Simulation summary

r2SCAN+rVV10 run on francisite-type BiCu3O2(SeO3)2Br finished: C11 = 117 GPa, C12 = 72.2 GPa, C13 = 42.1 GPa, C22 = 130 GPa, C23 = 40.4 GPa, C33 = 90.2 GPa